DFT (r2SCAN) run on EuPtAl2 (R-3m) finished: volume of the conventional unit cell (hexagonal axes) = 260.4 Å³, number of atoms in the cell = 12
mBEEF run on FrLi2P (Pmmn) finished: volume of the conventional unit cell = 205.4 Å³, number of formula units Z = 2